Tb<sub>3</sub>O<sub>4</sub>F (R-3m) / r2SCAN meta-GGA / unit-cell volume (hexagonal axes, Z = 6): 649.4 Å³ / volume per atom: 13.53 Å³
PdNiGe (P4/nmm) / DFT (PBEsol) / unit-cell volume (6 atoms): 79.76 Å³
RuCu<sub>4</sub>Al<sub>2</sub> (I4mm) / DFT (PBEsol) / unit-cell volume: 179.0 Å³ / number of atoms in the cell: 14
Te<sub>4</sub>SbAs<sub>3</sub>I<sub>4</sub> (Cm) / rVV10 / unit-cell volume: 838.0 Å³ / number of atoms in the cell: 24